Computed values

ScPS₄ (scandium thiophosphate) [P1̄], (001) facet, terminated by S over S and S, from the bulk band edges / DFT-HSE06 / valence band maximum below the vacuum level: 7.00 eV
U2Ir2In [P4/mbm] / DFT-r2SCAN / EFG V_zz (In): 7.87 ×10²¹ V/m² / In-site field-gradient asymmetry parameter: 0.00 / absolute value of eQV_zz/h at the indium nucleus: 147 MHz / highest ν_NQR(In): 24.5 MHz